ordered Cd0.25Hg0.75S in Amm2, #38 by TM → volume of the conventional unit cell (16 atoms) 431.9 Å³, volume per atom 26.99 Å³